Calculated properties

derived from G0W0 from r²SCAN (with r²SCAN's spin-orbit coupling added) gives SnNaAs (P6_3mc) a calculated mismatch between 1.7 eV and the gap by G0W0 with spin-orbit coupling of 0.51 eV.